SiC, Ru migration by the interstitial mechanism, 3C, charge +2 / RPA+ on HSE06's orbitals (remark: this method missed its lab check) / activation energy for 3D migration 3.47 eV
polar orthorhombic HfO$_{2}$, migration of the Sr$_{\mathrm{Hf}}$–V$_{\mathrm{Hf}}$ pair, -6 charge state / RPA+ on r²SCAN's orbitals (remark: this method missed its lab check) / migration barrier along [0 0 1] 2.95 eV
ordered zincblende In$_{0.5}$Ga$_{0.5}$As, Cu interstitial migration, +1 charge state / HSE (remark: The lowest form's or the saddle's largest moves, in the smaller cell and then in HSE06, add up to over 0.8 Å, so HSE06's value is less sure) / (0 0 1) in-plane migration barrier 0.32 eV
θ-Al$_{2}$O$_{3}$, Mo interstitial migration, +2 charge state, unpaired electrons: 2 / r²SCAN / migration barrier along [0 1 0] 0.83 eV / upper-bound estimate of the (1 0 0) in-plane migration energy barrier 1.82 eV / three-dimensional diffusion barrier (upper limit) 2.06 eV